Simulation summary

| Compound | Symmetry | Theory | Resistivity's change with a tenth of the assumed scattering rate [%] |
|---|---|---|---|
| CoHfSn | P-62m, no. 189 | r2SCAN+DMFT at 600 K with a fixed double counting | 84 |